First-principles data

Within r2SCANh, CaAg8Cd3Zn12Ga8S32 (space group P1) is found to have a unit cell volume of 1368 Å³ and a number of atoms in the cell of 64.

tetragonal zircon BiVO4 was studied in HSE06, where its volume of the conventional unit cell (Z = 4) equals 343.2 Å³ and its volume per atom equals 14.30 Å³.